Computed values

We ran rVV10 on Lu3ScC2F4 (Cm, no. 8) and found that its K_0 is 59 GPa.
When EuPdH3(111) surface (Pm-3m, no. 221) (top layer a half layer of Pd, then EuH3) is calculated with DFT (r2SCAN), the out-of-plane displacement of outer palladium atoms (positive away from the slab centre) is -0.61 Å.